DFT results

- ZnLiIrMg (F222): DFT (LDA) density of states within about 0.4 eV of the Fermi level 0.325 states/eV per atom
- Au3In3Sb (R-3), Cd substituting for In, 1 in 12: DFT-r2SCAN (remark: doubtful) density of states within about 0.4 eV of the Fermi level 0.334 states/eV per atom